Task: estimate the DFT-r2SCAN result for amorphous Ni₅₅Hf₂₅Zr₂₀ (remark: a learned potential made the glass).
Answer: harmonic heat capacity (100 K) 0.179 J/(g K), harmonic heat capacity (150 K) 0.218 J/(g K), harmonic heat capacity (200 K) 0.235 J/(g K), harmonic heat capacity (250 K) 0.244 J/(g K), harmonic heat capacity (300 K) 0.250 J/(g K) and harmonic heat capacity (400 K) 0.255 J/(g K)

Q: What does r²SCAN+rVV10 give for amorphous Sb₃₇Se₃₂Ge₃₁ (remark: a learned potential made the glass)?
A: The harmonic heat capacity (500 K) is 0.265 J/(g K) and the harmonic heat capacity (600 K) is 0.266 J/(g K).

Q: What does r²SCAN+rVV10 give for amorphous Si₀.₇₅C₀.₀₅H₀.₂ (2.280 g/cm3) (remark: a learned potential made the glass; the alloy has partly unmixed)?
A: The harmonic heat capacity (100 K) is 0.314 J/(g K), the harmonic heat capacity (150 K) is 0.486 J/(g K), the harmonic heat capacity (200 K) is 0.620 J/(g K), the harmonic heat capacity (250 K) is 0.718 J/(g K), the harmonic heat capacity (300 K) is 0.789 J/(g K) and the harmonic heat capacity (400 K) is 0.881 J/(g K).

Q: What does r²SCAN+rVV10 give for amorphous Zr90Ge5Te5 oxide (remark: a learned potential made the glass)?
A: The harmonic heat capacity (500 K) is 0.539 J/(g K) and the harmonic heat capacity (600 K) is 0.557 J/(g K).